DFT results

We ran MACE-MPA-0 (machine-learned potential) on Cl2Rb (space group I4/mmm) and found that its unit cell volume is 459.3 Å³, its number of formula units Z is 4 and its volume per atom is 38.27 Å³.